{"compound": "SnNaAs", "space_group": "P6_3mc", "method": "GGA-PBE", "net magnetic moment [μB/formula unit]": 0.00}
{"compound": "sodium orthothioborate", "space_group": "R-3c", "method": "GGA-PBE", "net magnetic moment [μB/formula unit]": 0.00}
{"compound": "NiAs-type FeSb", "space_group": "P63/mmc", "method": "r2SCAN meta-GGA", "net magnetic moment [μB/formula unit]": 0.00}
{"compound": "ZnB12C2", "space_group": "Imma", "method": "r2SCAN meta-GGA", "net magnetic moment [μB/formula unit]": 0.00}
{"compound": "NaCsS", "space_group": "P4/nmm", "method": "r2SCAN meta-GGA", "net magnetic moment [μB/formula unit]": 0.00}
{"compound": "PbBa2I6", "space_group": "P-3", "method": "vdW-DF-cx", "net magnetic moment [μB/formula unit]": 0.00}
{"compound": "Ag2TeSe2S", "space_group": "Cc", "method": "HSEsol", "net magnetic moment [μB/formula unit]": 0.00}
{"compound": "Mg(OH)2", "space_group": "P31m", "method": "r2SCAN+rVV10", "net magnetic moment [μB/formula unit]": 0.00}
{"compound": "TlIr8W", "space_group": "I4/mmm", "method": "r2SCAN meta-GGA", "net magnetic moment [μB/formula unit]": 0.00}
{"compound": "V2NaO4", "space_group": "C2/c", "method": "r2SCANh", "net magnetic moment [μB/formula unit]": 3.00}
{"compound": "Al3YN4", "space_group": "Cm", "method": "DFT-LDA", "net magnetic moment [μB/formula unit]": 0.00}
{"compound": "InNd2Te", "space_group": "Cmcm", "method": "r2SCAN+rVV10", "remark": "4f moments left out", "net magnetic moment [μB/formula unit]": 0.00}
{"compound": "RuFe8S8", "space_group": "Fm-3m", "method": "r2SCAN meta-GGA", "net magnetic moment [μB/formula unit]": 0.00}
{"compound": "L12 Pd3V", "method": "r2SCAN+rVV10", "remark": "other calculations of this phase find no net moment", "net magnetic moment [μB/formula unit]": 1.34}
{"compound": "Sc2Te2Se", "space_group": "Fddd", "method": "r2SCAN+rVV10", "net magnetic moment [μB/formula unit]": 0.00}
{"compound": "Ag3Mg2", "space_group": "C2/m", "method": "r2SCAN meta-GGA", "net magnetic moment [μB/formula unit]": 0.00}